First-principles data

Ca9CdO10 (C2/m)
functional: r2SCAN shifted to the HSE06 gap
static refractive index n(0): 1.86
optical permittivity ε_opt: 3.47
index of refraction n for 589 nm light: 1.89
Δn (long-wavelength limit): 0.000
birefringence value (Δn) at λ = 589 nm: 0.000
Abbe number (ν_d): 38

Bi2MgS4 (Fd-3m)
functional: r2SCAN shifted to the HSE06 gap + SOC
static refractive index n(0): 3.02
optical permittivity ε_opt: 9.14
index of refraction n for 589 nm light: 3.66
photon energy at which the direct absorption coefficient reaches 1 μm⁻¹: 2.30 eV
calculated blueshift of the absorption onset from the bandgap: 0.57 eV
photon energy at which the direct absorption coefficient reaches 10 μm⁻¹: 2.38 eV

AgBr6PRb2 (Fm-3m)
functional: r2SCAN+rVV10 shifted to the HSE06 gap
static refractive index n(0): 2.52
optical permittivity ε_opt: 6.35
index of refraction n for 589 nm light: 3.34
photon energy at which the direct absorption coefficient reaches 1 μm⁻¹: 2.29 eV
calculated blueshift of the absorption onset from the bandgap: 1.33 eV
photon energy at which the direct absorption coefficient reaches 10 μm⁻¹: 2.29 eV

C14H6CrO6S (P-1)
functional: r2SCAN+rVV10 shifted to the HSE06 gap
static refractive index n(0): 2.06
optical permittivity ε_opt: 4.23
index of refraction n for 589 nm light: 2.43
Δn (long-wavelength limit): 0.516
birefringence value (Δn) at λ = 589 nm: 1.186
photon energy at which the direct absorption coefficient reaches 1 μm⁻¹: 2.26 eV

Cs2GdHoSe4 (P-3m1)
functional: r2SCAN+rVV10 shifted to the HSE06 gap
static refractive index n(0): 2.30
optical permittivity ε_opt: 5.28
index of refraction n for 589 nm light: 2.45
Δn (long-wavelength limit): 0.070
birefringence value (Δn) at λ = 589 nm: 0.102
photon energy at which the direct absorption coefficient reaches 1 μm⁻¹: 3.23 eV

La3N8NpP2 (P-3m1)
functional: r2SCAN shifted to the HSE06 gap
static refractive index n(0): 2.65
optical permittivity ε_opt: 7.01
index of refraction n for 589 nm light: 2.89
Δn (long-wavelength limit): 0.058
birefringence value (Δn) at λ = 589 nm: 0.058
photon energy at which the direct absorption coefficient reaches 1 μm⁻¹: 2.36 eV

AcI3 (P63/m)
functional: r2SCAN+rVV10 shifted to the HSE06 gap
static refractive index n(0): 2.17
optical permittivity ε_opt: 4.73
index of refraction n for 589 nm light: 2.26
Δn (long-wavelength limit): 0.042
birefringence value (Δn) at λ = 589 nm: 0.047
Abbe number (ν_d): 19

beta-Ni2O7P2
functional: r2SCAN+U shifted to the HSE06 gap
static refractive index n(0): 1.74
optical permittivity ε_opt: 3.01
index of refraction n for 589 nm light: 1.75
Δn (long-wavelength limit): 0.019
birefringence value (Δn) at λ = 589 nm: 0.021
Abbe number (ν_d): 58

Tl3CdFe2F9 (C2)
functional: r2SCAN+U shifted to the HSE06 gap
static refractive index n(0): 1.81
optical permittivity ε_opt: 3.27
index of refraction n for 589 nm light: 1.85
Δn (long-wavelength limit): 0.004
birefringence value (Δn) at λ = 589 nm: 0.005
photon energy at which the direct absorption coefficient reaches 1 μm⁻¹: 4.82 eV

AgBaF6Pd (P1)
functional: r2SCAN shifted to the HSE06 gap
static refractive index n(0): 1.80
optical permittivity ε_opt: 3.24
index of refraction n for 589 nm light: 1.86
Δn (long-wavelength limit): 0.071
birefringence value (Δn) at λ = 589 nm: 0.076
Abbe number (ν_d): 13

Ba5Si2N6 (C2/m)
functional: r2SCAN shifted to the HSE06 gap
static refractive index n(0): 2.35
optical permittivity ε_opt: 5.53
index of refraction n for 589 nm light: 2.55
Δn (long-wavelength limit): 0.061
birefringence value (Δn) at λ = 589 nm: 0.191
photon energy at which the direct absorption coefficient reaches 1 μm⁻¹: 2.31 eV

Br6In2KLa (R3)
functional: r2SCAN+rVV10 shifted to the HSE06 gap
static refractive index n(0): 1.92
optical permittivity ε_opt: 3.69
index of refraction n for 589 nm light: 1.99
Δn (long-wavelength limit): 0.031
birefringence value (Δn) at λ = 589 nm: 0.035
Abbe number (ν_d): 18